DFT-r2SCAN gives SrCaTi2SnO8 (space group Cm) a computed bandgap energy of 3.38 eV. r2SCANh gives CdSc2SnO6 (space group R3) a computed bandgap energy of 4.09 eV. r2SCAN+rVV10 predicts that Rb3AlSb2 (space group Ibam) has a cell volume per atom of 40.3 Å³/atom. DFT-r2SCAN predicts that the (1 1 0) rutile titanium dioxide surface (thickness t = 9.8 Å) has a specific surface energy of 0.98 J/m2. In experiments on TiO2 (rutile, P42/mnm), the mean surface energy is 2.2 J/m² (anhydrous surface). DFT-r2SCAN predicts that MgAg2Au (space group I-4m2) has a ħω_p of 8.49 eV, a Fermi-surface rms average of vF of 13.4 ×10⁵ m/s, an electrical resistivity times electron MFP of 9.25 ×10⁻¹⁶ Ω m², a lowest free-carrier plasma energy of 8.35 eV, a largest principal value of ωp of 8.78 eV and a ρλ product along the best axis of 8.60 ×10⁻¹⁶ Ω m². DFT-r2SCAN predicts that cubic KSbO3-type silver bismuthate has a calculated density of 7.89 g/cm³, an E_hull (compound itself excluded from the hull) of 131 meV atom⁻¹ and an E_coh of 3.33 eV atom⁻¹. As measured, AgBiO3 (ilmenite-type, R-3) has a density of 8.18 g/cm³ (296 K, from unit cell, neutron powder diffraction). DFT-r2SCAN gives InTi5Se2S6 (space group C2/m) a mean In Bader volume of 26.6 Å^3, a mean Ti Bader volume of 9.5 Å^3, a mean Se Bader volume of 27.4 Å^3 and a mean S Bader volume of 23.7 Å^3. PET-OMat-S (machine-learned potential) gives Al3Ni2 (space group Immm) a lowest Γ-point phonon frequency excluding acoustic modes (imaginary reported as negative) of 95.17 cm⁻¹. r2SCAN+rVV10 gives a neutral vacancy on the In sublattice in Sr3In2P4 (space group Pnnm) (In-rich) (remark: ends as P on In's site beside a vacancy of P) a defect formation energy (no ionic relaxation) of 4.39 eV and a change in net magnetisation of 1 Bohr magnetons. DFT-r2SCAN predicts that VCr2Rh5 (space group I4/mmm) has a ΔHf of -0.20 eV atom⁻¹. DFT-r2SCAN predicts that LaRh3Sb (space group Imma) has a ħω_p of 3.57 eV, a Fermi-surface rms average of vF of 4.61 ×10⁵ m/s, an electrical resistivity times electron MFP of 18.7 ×10⁻¹⁶ Ω m², a lowest free-carrier plasma energy of 3.28 eV, a largest principal value of ωp of 3.95 eV and a ρλ product along the best axis of 16.3 ×10⁻¹⁶ Ω m². DFT-r2SCAN gives NbMnRuGe (space group F-43m) an average QTAIM charge of Nb of 1.14 e, an average QTAIM charge of Mn of -0.01 e, an average QTAIM charge of Ru of -0.93 e and an average QTAIM charge of Ge of -0.20 e.